Computed values

r2SCAN+rVV10 run on rhombohedral InSb (#166) finished: energy of formation = -0.1 eV/atom; vs expt.: InSb (cubic, F-43m): formation enthalpy = -30.5 kJ/mol (298 K)